Computed values

Formula	Symmetry	Case	Theory	Remark	Result
KTlZn2P2	P-3m1	-	DFT-r2SCAN	-	lowest zone-center optical phonon frequency (negative if imaginary) 39.65 cm⁻¹
Au2Zn2Ga	Pmmn	-	DFT-r2SCAN	-	volume-normalized absorption cross section of a small nanosphere in water (400–700 nm) 16 μm²/μm³; volume-normalized absorption cross section of a small nanosphere in water (700–1350 nm) 1.9 μm²/μm³
I4/mmm In(101) on R-3m Bi2Se3(0001)	-	-	r2SCAN+rVV10	-	shortest interfacial contact distance 3.01 Å; dipole potential step across the interface -0.75 eV
monoclinic copper gallium aluminum selenide (Cu3GaAl2Se6)	C2	Tb incorporated on the Cu sublattice, crystallographic site 2a located at 0, 0, 0	r2SCAN with HSE06 band edges	further charges may be stable	full width at half maximum of the emission band at 300 K for hole capture at charge 0 0.39 eV
tetragonal ScPt9Al2	P4/mmm	-	DFT-r2SCAN	-	interband ε2 at 3 eV 17; interband ε2 at 5 eV 8.3
tetragonal SrHfN2	P4/nmm	-	PBEsol, with HSE06's band energies	-	acoustic-phonon resistivity share ρac/ρ for electrons (nearest 5%) 5 %; electron transport lifetime τtr 15 fs; μn from full matrix elements, maximum over axes 120 cm² V⁻¹ s⁻¹; magnitude of the Seebeck coefficient at an electron concentration of 10¹⁸ cm⁻³ in that model 420 μV K⁻¹; n-type density-of-states effective mass from HSE06 bands 0.98 m_0; μe ⊥ c (tetragonal, trigonal or hexagonal) 120 cm² V⁻¹ s⁻¹
monoclinic Rb2PbUSe4	P2/m	-	r2SCAN+rVV10	-	electron DOS effective mass 4.6 m_0; NC (300 K) 2.4e+20 cm⁻³; energy difference from the first conduction band to the next with the same spin 0.13 eV; hole effective mass mp* 2.2 m_0; mh* (DOS) 4.8 m_0; Nv at 300 K 2.6e+20 cm⁻³
triclinic Cu2HgO4	P-1	no spin	r2SCAN+rVV10	-	ρ_calc 7.20 g/cm³; atomization energy per atom 3.43 eV per atom
rhombohedral In2GaAlP4	R3m	-	DFT-r2SCAN	-	theoretical direct band gap 1.339 eV
triclinic SrCa2CuF8	P-1	at 300 K	DFT-r2SCAN	-	50% thermal conductivity accumulation frequency at 100 nm grain size 68 cm⁻¹; 90% thermal conductivity accumulation frequency at 100 nm grain size 263 cm⁻¹
monoclinic SbB3O6	C2	-	DFT-r2SCAN	-	E_form -2.29 eV per atom
orthorhombic NbMoTi2O8	C222	-3% biaxial strain in the (001) plane	DFT-PBEsol	-	V/N 11.7 Å³ per atom
RbTl2VBr6	R-3	-	DFT-HSE06	-	largest absolute integrated magnetization in any V atomic sphere 1.84 μ_B
amorphous Al2MgO4	-	O vacancy defect (VO), mean over sites	DFT-HSE06	this method failed its lab check; a learned potential made the glass	transition level (0/2-) above Ev 5.25 eV; transition level (0/2-) below Ec -0.08 eV
monoclinic Ce2OBr3	C2/m	-	DFT-HSE06	-	theoretical direct band gap 1.53 eV
tetragonal SrCa2BiN	P4/mmm	-	r2SCAN+rVV10 with HSE06 band edges	-	p-type pinning energy E_pin(p) − E_VBM -0.33 eV; n-type doping limit (E_CBM − EF) -0.94 eV
monoclinic Cs4Pu3Si4O17	C2/m	-	DFT-r2SCAN	-	energy above hull (E_hull) 18 meV per atom; atomization energy per atom 5.76 eV per atom; ρ_calc 5.58 g/cm³; formation energy E_f calculated with spin–orbit coupling (SOC) -2.958 eV per atom
tetragonal LaAgF4	P4/mmm	-	DFT-r2SCAN	-	V/N 15.9 Å³ per atom
KI(100) [Fm-3m] with an Al(100) [Fm-3m] overlayer	-	-	r2SCAN+rVV10 with HSE06 band edges	this method failed a lab check: a barrier's change between two metals on one substrate	barrier height ΦBn 2.45 eV; barrier height ΦBp 2.26 eV
tetragonal Na2ZnGe2Se6	I4/mcm	-	B3LYP	-	theoretical direct band gap 2.91 eV
WNbSi2	P4mm	-	DFT-r2SCAN	-	E_form -0.29 eV per atom
L12 AgAu3	-	-	DFT-r2SCAN	-	DOS at EF with SOC 0.27 per eV per atom
triclinic SrPdVO5	P-1	-	DFT-r2SCAN	-	energy above hull (E_hull) 78 meV per atom; atomization energy per atom 5.26 eV per atom; ρ_calc 4.99 g/cm³
triclinic FeV(PO4)2	P1	-	r2SCAN+U	-	occupation n_2p per O atom 5.0; DOS-weighted average of E − E_VBM over occupied O 2p states -4.67 eV
tetragonal Nb3Se2	I4/mmm	-	PBEsol with the coupling to phonons, with spin-orbit coupling	-	Sommerfeld constant γ calculated with spin-orbit interaction 5.75 mJ/(mol K²)
orthorhombic Ni2Pd2Au	Pmmn	2 + 2 superlattice	MACE-MPA-0 (machine-learned potential)	-	E_form 0.05 eV per atom
triclinic GeAt4O12	P-1	At self-interstitial (At(i))	r2SCAN with HSE06 band edges	-	transition level (5+/4+) above Ev 1.16 eV; transition level (5+/4+) below Ec 2.15 eV
Eu2InSbO7	Imma	-	DFT-r2SCAN	-	E_form -2.47 eV per atom
monoclinic Tl2HfZrS4Cl2	Pm	-	DFT-HSE06	-	theoretical energy band gap 2.07 eV
orthorhombic NaRhZrO4	Imma	Rh-on-Zr antisite (RhZr), in the growth that favours it most	r2SCAN with HSE06 band edges	further charges may be stable; Its formation energy is below zero at every Fermi level, so either the crystal takes up this defect in bulk, or a competing phase that would limit it isn't listed	formation energy (charge -1, Fermi level at VBM) 0.96 eV; formation energy (charge -2, Fermi level at VBM) 3.38 eV
Pb2MoO5	C2/m	-	DFT-r2SCAN	-	√⟨u_a²⟩ of O at 298 K 0.145 Å; root-mean-square displacement of oxygen atoms along b at 298 K 0.170 Å; root-mean-square displacement of oxygen along the c axis at 298 K 0.163 Å
La8ScIn2	Immm	-	DFT-r2SCAN	-	G-modulus 13.7 GPa; E 36.4 GPa; Poisson's ratio ν 0.33; ρ_calc 6.10 g/cm³; bulk modulus of elasticity 34.5 GPa; universal anisotropy index A^U 0.66